First-principles data

Q: What does MS-PBEl give for CaAs (space group P63/mmc) (started as wurtzite)?
A: The density of states within about 0.2 eV of the Fermi level is 1.566 states/eV per atom, the mean Fermi velocity is 1.976 10⁵ m/s and the energy relative to the P-62m structure is 558.1 meV/atom.

Q: What does DFT-LDA give for Zn4Cu3 (space group I4/mmm)?
A: The density of states within about 0.2 eV of the Fermi level is 0.233 states/eV per atom.

Task: estimate the DFT-LDA result for GaAl3N3Sb (space group Cm, No. 8) (remark: doubtful).
Answer: density of states within about 0.2 eV of the Fermi level 0.384 states/eV per atom

Task: estimate the r2SCAN meta-GGA result for NiAs-type SnCu (space group P6_3/mmc, No. 194) (+2.4% (10-10) biaxial strain, out-of-plane dimension fixed).
Answer: density of states within about 0.2 eV of the Fermi level 0.332 states/eV per atom, mean Fermi velocity 11.71 10⁵ m/s, energy relative to the unstrained cell 12.52 meV/atom and mean in-plane stress, positive in tension 4.264 GPa

Task: estimate the rMGGAC result for a (110)-oriented AuAg4 surface (space group I4/m, No. 87) (film 13.6 angstroms in thickness) (remark: doubtful).
Answer: density of states within about 0.2 eV of the Fermi level 0.326 states/eV per atom

Q: What does r2SCAN meta-GGA give for AlB3As4 (space group R3m, No. 160) (fixed AlB3P4 cell)?
A: The density of states within about 0.2 eV of the Fermi level is 0.091 states/eV per atom.

Task: estimate the r2SCAN+SOC result for a (100)-oriented LaRu2Si2N surface (space group I4/mmm, No. 139) (film 4.1 angstroms in thickness) (remark: doubtful).
Answer: density of states within about 0.2 eV of the Fermi level 0.396 states/eV per atom

Task: estimate the MGGAC result for Zr5RuFe4 (space group P4/mmm, No. 123) (fixed Ti5RuFe4 cell).
Answer: density of states within about 0.2 eV of the Fermi level 0.281 states/eV per atom